Computed values

Q: What does r2SCAN give for Ho1 O4 Ta1 [C2/c]?
A: The electron mass (at 7° from c) is 1.1 m_e, the electron mass (at 7° from the normal to the bc plane) is 1.8 m_e and the electron mass (along b) is 2.2 m_e.

Q: What does r2SCAN+U+rVV10 give for Br6 Cs1 Ni1 Rh1 [P312]?
A: The electron mass (in the ab plane) is 6.2 m_e and the electron mass (along c) is 8.9 m_e.

Q: What does r2SCAN give for Cd1 O4 Rb2 Zn2 [C2/m]?
A: The electron mass (along b) is 0.31 m_e, the electron mass (along a) is 0.36 m_e and the electron mass (normal to the ab plane) is 0.38 m_e.

Q: What does r2SCAN give for NaNb2O4(AsO4) [P21/c]?
A: The electron mass (at 19° from a) is 2.7 m_e, the electron mass (at 19° from the normal to the ab plane) is 6.9 m_e and the electron mass (along b) is 16 m_e.

Q: What does r2SCAN give for Cu1 Dy2 Ge4 O12 [P-1]?
A: The electron mass (at 12° from [1−10]) is 4.1 m_e, the electron mass (at 5° from the normal to the ab plane) is 10 m_e and the electron mass (at 11° from [110]) is 32 m_e.

Task: estimate the r2SCAN+rVV10 result for K6 O1 Po2 [P-3m1].
Answer: electron mass (in the ab plane) 0.27 m_e and electron mass (along c) 0.26 m_e

Task: estimate the r2SCAN result for Mg2 N3 Ta1 [C2/m].
Answer: electron mass (at 32° from the normal to the bc plane) 0.32 m_e, electron mass (along b) 0.33 m_e and electron mass (at 32° from c) 1.3 m_e

Q: What does r2SCAN+U+rVV10 give for Br8 Fe2 K1 Tl1 [P-1]?
A: The electron mass (along a) is 2.4 m_e and the electron mass (along c) is 29 m_e.